| crystal | space group | functional | result |
|---|---|---|---|
| SrMgPt2Al2 | P-3m1 | r²SCAN | magnitude of e²qQ/h at the Mg site 4.57 MHz; Mg NQR frequency ν_NQR (highest line) 1.37 MHz; Al-site V_zz 2.36 ×10²¹ V/m²; quadrupole asymmetry parameter for aluminum 0.00; magnitude of e²qQ/h at the Al site 8.35 MHz; Al NQR frequency ν_NQR (highest line) 2.51 MHz |
| Ru3ZnAl4 | P4/mmm | r²SCAN | magnitude of e²qQ/h at the Al site 4.12 MHz; Al NQR frequency ν_NQR (highest line) 1.19 MHz |
| monoclinic LiLa(CN2)2 | P21/m | r²SCAN | magnitude of e²qQ/h at the La site 61.3 MHz; La NQR frequency ν_NQR (highest line) 13.0 MHz |
| monoclinic VSbTe4 | C2/m | r2SCAN+rVV10 | magnitude of e²qQ/h at the Sb site 55.9 MHz; Sb NQR frequency ν_NQR (highest line) 15.8 MHz |